Simulation summary

We ran HSE06 with spin-orbit coupling on SnIn3Pt4Zr4Li3 [R3m] and found that its minimum direct gap minus fundamental gap from HSE06 with spin-orbit coupling is 0.00 eV and its E_g(HSE06) − E_g(HSE06+SOC) is 0.01 eV.
We ran r2SCAN on AuAgCa2 [P2_1/m] and found that its average volume per atom is 25.9 Å^3/atom.
When U3BaK4O12 [Im-3m] is calculated with r2SCAN, the electron density-of-states effective mass is 21 m_0, the effective DOS N_c (T = 300 K) is 2.3e+21 per cm³, the energy separation to the next conduction band is 0.00 eV, the effective mass (holes) is 1.8 m_0, the hole density-of-states effective mass is 5.3 m_0 and the effective density of states for holes at T = 300 K is 3e+20 per cm³.
We ran r2SCAN+U shifted to the HSE06 gap on Cr2Zn2O7 [Cm] and found that its theoretical excess of the optical onset over the energy gap is 0.18 eV, its lowest photon energy with direct absorption coefficient α_dir ≥ 10 μm⁻¹ is 3.08 eV, its absorption coefficient at 589 nm from direct transitions is 0.00 per μm and its η_max of an ideal 0.5 μm thick solar cell (direct transitions only) is 16.2 %.
When NpNdBaO6 [P-31c] is calculated with HSE06 (remark: 4f levels left out), the theoretical VBM–CBM gap is 3.21 eV.
When a neutral F interstitial (F_i) in Rb2P3 [Fmmm] (30-atom cell, P-rich) is calculated with HSE06 (remark: doubtful: it includes the strain energy of another functional's geometry), the defect formation enthalpy ΔH_f is -2.96 eV.
When LuSeF [Cmcm] is calculated with PET-MAD-S 1.6 (machine-learned potential), the average volume per atom is 20.4 Å^3/atom.
When La8As3NTe4 [R-3m] is calculated with r2SCAN+rVV10, the N(E_F) including spin-orbit coupling is 0.41 per eV per atom.
When Sc3I7Br [P3m1] is calculated with r2SCAN+rVV10, the mean Sc Bader volume is 11.8 Å3, the mean I Bader volume is 45.3 Å3 and the mean Br Bader volume is 36.0 Å3.
We ran PBEsol on 51R-SiC and found that its effective mass of electrons is 0.48 m_0. When SiC (alpha, wurtzite, P63mc) is measured, the electron mass is 0.6 m_e (300 K).
When ordered SrTe0.5Se0.5 [R3m] is calculated with r2SCAN+rVV10, the mean Bader charge on strontium atoms is 1.49 e, the mean Bader charge on tellurium atoms is -1.45 e and the mean Bader charge on selenium atoms is -1.52 e.
When CaTl2Cl4 [C2/m] is calculated with r2SCAN, the average volume per atom is 30.1 Å^3/atom.
When SrLiS [P4/nmm] is calculated with r2SCAN, the net magnetic moment μ is 0.00 Bohr magnetons per atom.
When C4H6N4O [P2_1/c] is calculated with r2SCAN+rVV10, the electron density-of-states effective mass is 7.4 m_0, the effective DOS N_c (T = 300 K) is 5e+20 per cm³, the energy separation to the next conduction band is 0.00 eV, the effective mass (holes) is 4.1 m_0, the hole density-of-states effective mass is 6.2 m_0 and the effective density of states for holes at T = 300 K is 3.9e+20 per cm³.
When rutile VO2 [P42/mnm] (-1% uniaxial strain along [110]) is calculated with BEEF-vdW, the DOS within ~0.2 eV of E_F is 0.538 states/eV per atom, the spin polarisation near the Fermi level is 99.67 %, the maximum spin magnetic moment on a single atom is 1.083 μB, the total energy per atom referenced to zero strain is 1.489 meV/atom and the σ (uniaxial, tension positive) is -4.356 GPa.
When Zr2Pt2Zn15 [R-3m] is calculated with r2SCAN, the reflectance at 450 nm is 43 %, the reflectance at 550 nm is 50 %, the reflectance at 633 nm is 55 % and the reflectance at 650 nm is 57 %.
We ran HSE06 + spin-orbit coupling on holes in TaInSr2O6 [I4/m] and found that its thermopower S with 1e+18 carriers/cm³ at 300 K is 779 uV/K, its thermopower S with 1e+19 carriers/cm³ at 300 K is 581 uV/K, its thermopower S with 1e+20 carriers/cm³ at 300 K is 383 uV/K and its thermopower S with 1e+21 carriers/cm³ at 300 K is 190 uV/K.
We ran r2SCAN+rVV10 on BeSb2 [C2/c] and found that its C11 is 95.9 GPa, its C12 is 36.9 GPa, its C13 is 39.7 GPa, its C22 is 95.8 GPa, its C23 is 39.7 GPa and its C33 is 91.5 GPa.
When C3H5NTe2 [P-1] (on the lattice of C3H5NSe2) is calculated with DD-r2SCANH, the theoretical VBM–CBM gap is 2.61 eV.
We ran r2SCAN with HSE06 band edges on Nb on the Dy site (Nb_Dy) in NbDyO4 [I4_1/a] (remark: further charges may be stable) and found that its 300 K emission peak width (FWHM) for capture of a VBM hole by the +1 charge state is 0.62 eV.
When Tl2MnSnI6 [R3] is calculated with HSE06, the theoretical minimum direct band gap is 2.62 eV and the theoretical E_gap with SO coupling is 2.42 eV.
We ran r2SCAN on Nb5O12F [Pmma] and found that its b-axis hole effective mass is 1.2 m_0, its hole effective mass along [100] is 6.7 m_0 and its hole effective mass along the c axis is 13 m_0.
We ran HSE06 + spin-orbit coupling on electrons in Ca2AlF7 [Pnma] and found that its thermopower S with 1e+18 carriers/cm³ at 300 K is -425 uV/K, its thermopower S with 1e+19 carriers/cm³ at 300 K is -232 uV/K and its thermopower S with 1e+20 carriers/cm³ at 300 K is -78 uV/K.
We ran HSE06+D3 on In2TeS5 [P-1] and found that its net magnetic moment μ is 0.00 Bohr magnetons per atom.